crystal	space group	functional	result
KNaGe₂H₆	Pm	SG4	unit cell volume 145.2 Å³; number of formula units Z 1
MoAlSi	P3₂12	PET-MAD-S 1.6 (machine-learned potential)	unit-cell volume (9 atoms) 127.3 Å³
CoPtCu	I4mm	r²SCAN	unit cell volume (Z = 2) 76.99 Å³
InAl₃O₆	R3	SevenNet-l3i5+D3(BJ) (machine-learned potential)	unit cell volume (hexagonal axes, 30 atoms) 286.5 Å³
LiCo₃Fe₃Si₂Ge₂	R3m	PET-OMat-S (machine-learned potential)	cell volume (hexagonal axes, 33 atoms) 398.1 Å³; volume per atom 12.06 Å³
Ba₂SnTiO₆	Fm3̄m	RPBE	unit cell volume 567.3 Å³; number of atoms in the cell 40; volume per atom 14.18 Å³
zinc blende boron phosphide	-	PBEsol	conventional cell volume (Z = 4) 92.41 Å³
AlTiCN	R3m	r²SCAN	cell volume (hexagonal axes) 113.2 Å³; number of atoms in the cell 12
AuCu₄Ag₂In₂	C2/m	SOGGA	cell volume V 272.0 Å³; number of formula units Z 2; volume per atom 15.11 Å³
Cu₃OCl₄	P2/c	rev-vdW-DF2	unit cell volume (Z = 2) 362.6 Å³
Zn₄B₂O₇	C2	r²SCAN	volume of the unit cell (Z = 6) 1012 Å³; volume per atom 12.98 Å³
AgCuGa2TeSe3	P1	r²SCAN	unit cell volume (8 atoms) 197.2 Å³